DFT results

We ran r2SCAN meta-GGA on CHf3O2 [Immm] (under biaxial strain of +2% in the (001) plane) (remark: without LO-TO splitting) and found that its highest zone-center phonon is 694 cm⁻¹.
When AgBGe2O6 [C2/c] is calculated with r2SCAN meta-GGA (remark: has imaginary modes; without LO-TO splitting), the highest zone-center phonon is 1049 cm⁻¹.
We ran DFT (PBEsol) on Hf4W [I4/m] (remark: without LO-TO splitting) and found that its highest zone-center phonon is 157 cm⁻¹.
When AlGa5N6 [Cmmm] (under biaxial strain of +1% in the (001) plane) is calculated with r2SCAN meta-GGA (remark: without LO-TO splitting), the highest zone-center phonon is 640 cm⁻¹.
When Ba2Cl7Er [P2_1/c] is calculated with r2SCAN+rVV10 (remark: without LO-TO splitting), the highest zone-center phonon is 267 cm⁻¹.
We ran HSE06 hybrid DFT on BSi2As [I-42d] (remark: without LO-TO splitting) and found that its highest zone-center phonon is 771 cm⁻¹.
We ran PET-OMat-S (machine-learned potential) on MnNi2PtW2 [P4mm] (remark: not the ground state; without LO-TO splitting) and found that its highest zone-center phonon is 260 cm⁻¹.
We ran PET-OMAD-S (machine-learned potential) on Rb2AuAgTe2 [C2/m] (remark: without LO-TO splitting) and found that its highest zone-center phonon is 226 cm⁻¹.
We ran r2SCAN meta-GGA on AgO5PZr [C2/c] (remark: without LO-TO splitting) and found that its highest zone-center phonon is 1071 cm⁻¹.
We ran EAM (force field) on TaTiW [Imma] (remark: without LO-TO splitting) and found that its highest zone-center phonon is 443 cm⁻¹.
We ran HSE06 hybrid DFT on Al2Ga2P3As [P3m1] (remark: without LO-TO splitting) and found that its highest zone-center phonon is 451 cm⁻¹.
When C24H12B2N4S4 [P-1] (at 0.5 GPa) is calculated with rVV10 (remark: without LO-TO splitting), the highest zone-center phonon is 3135 cm⁻¹.
When PtS2Se2Ti [C2/m] (lattice parameters set to SnPtS2Se2 values) is calculated with r2SCAN+rVV10 (remark: without LO-TO splitting), the highest zone-center phonon is 308 cm⁻¹.
When Sr2OBrI [C2/m] is calculated with r2SCAN+D4 (remark: without LO-TO splitting), the highest zone-center phonon is 462 cm⁻¹.
We ran DFT (PBEsol) on Mo3Ta4 [P6/mmm] (lattice parameters set to Ta4Cr3 values) (remark: without LO-TO splitting) and found that its highest zone-center phonon is 426 cm⁻¹.
When Al2O8Si2Sr [P-3c1] is calculated with r2SCAN meta-GGA (remark: without LO-TO splitting), the highest zone-center phonon is 1270 cm⁻¹.